Simulation summary

1. MgCdBe4Te6 (P3m1): SevenNet-0 (machine-learned potential) unit cell volume 317.6 Å³, number of formula units Z 1, volume per atom 26.47 Å³
2. LiNbO3-type lithium tantalate: PET-OMat-S (machine-learned potential) cell volume V (hexagonal axes) 324.7 Å³, number of formula units Z 6
3. ArSe2 (R-3): r²SCAN+rVV10 unit cell volume (hexagonal axes) 1098 Å³, number of atoms in the cell 27
4. melilite-type Sr₂MgGe₂O₇: rigid-ion Morse (force field) cell volume (Z = 2) 377.1 Å³
5. Mg₂ZnBN₃ (No. 194): r²SCAN cell volume 169.3 Å³, number of atoms in the cell 14
6. LaIrAs (No. 109): r²SCAN+rVV10 unit-cell volume 262.9 Å³, number of atoms in the cell 12
7. HfCo3 (R-3m): PET-OMat-S (machine-learned potential) unit cell volume (hexagonal axes) 459.7 Å³, number of formula units Z 9, volume per atom 12.77 Å³
8. Si₅O(PO₄)₆ (silicon oxide phosphate) (No. 148): r²SCAN unit cell volume (hexagonal axes, 108 atoms) 1297 Å³, volume per atom 12.01 Å³
9. MgBi₂F₁₂ (No. 2): r²SCAN+D3(BJ) cell volume V (15 atoms) 202.6 Å³, volume per atom 13.51 Å³
10. Fe5Co8C4 (Cmmm): PBE volume of the conventional unit cell 330.5 Å³, number of formula units Z 2
11. ordered Sn₀.₄Ge₀.₂Si₀.₄ (No. 44): LDA conventional cell volume (20 atoms) 512.3 Å³, volume per atom 25.61 Å³
12. CoRuGeSi (P4mm): PBEsol cell volume V (Z = 1) 50.93 Å³
13. Zr₂TiS₃H₃Cl₃ (No. 8): rev-vdW-DF2 volume of the conventional unit cell 389.0 Å³, number of atoms in the cell 24
14. NaLaIn₂Cl₆ (No. 146): rev-vdW-DF2 unit-cell volume (hexagonal axes, 30 atoms) 922.1 Å³
15. TaReS₃Te (No. 156): PBE+D3(BJ) unit cell volume (6 atoms) 118.3 Å³, volume per atom 19.72 Å³
16. TeO₃ (tellurium trioxide) (No. 70): r²SCAN unit-cell volume (Z = 16) 897.9 Å³
17. SO2 (Aea2): LDA unit cell volume 180.8 Å³, number of atoms in the cell 12
18. FeCr₂Te₄ (No. 12): r²SCAN conventional cell volume (Z = 2) 342.2 Å³, volume per atom 24.44 Å³
19. SrCrAsO6 (P312): r²SCAN+U unit cell volume 113.0 Å³, number of atoms in the cell 9
20. SrPdAuAsBi (P4/nmm): r²SCAN volume of the unit cell (Z = 2) 240.7 Å³
21. K₂TlTaTe₄ (No. 121): r²SCAN+rVV10 cell volume (Z = 2) 590.2 Å³, volume per atom 36.89 Å³
22. ordered RuGe₀.₅Si₀.₅ (No. 11): PBE unit-cell volume 114.9 Å³, number of atoms in the cell 8
23. Co₂OF₃ (No. 74): r²SCAN+U volume of the conventional unit cell 265.4 Å³, number of atoms in the cell 24
24. RuCoSi₂ (No. 123): LDA unit-cell volume 44.98 Å³, number of atoms in the cell 4, volume per atom 11.25 Å³
25. Li₄FePd₅ (No. 123): r²SCAN unit-cell volume (20 atoms) 263.8 Å³, volume per atom 13.19 Å³
26. Ag2GeS3 (Imm2): r²SCAN cell volume (Z = 2) 266.3 Å³
27. VW (No. 221): r²SCAN cell volume V (Z = 1) 28.92 Å³, volume per atom 14.46 Å³
28. Al3B2As5 (R3m): HSE06 unit-cell volume (hexagonal axes) 572.9 Å³, number of formula units Z 3
29. HfMo₂N (No. 129): HSE12s unit cell volume (Z = 2) 108.6 Å³
30. HfIr₂B₂ (No. 139): HSE06 unit cell volume 122.3 Å³, number of atoms in the cell 10
31. delafossite silver aluminate (No. 166): LDA volume of the unit cell (hexagonal axes) 127.6 Å³, number of formula units Z 3, volume per atom 10.64 Å³
32. MgCd₂Te₃ (No. 44): SevenNet-l3i5 (machine-learned potential) volume of the unit cell 428.7 Å³, number of formula units Z 2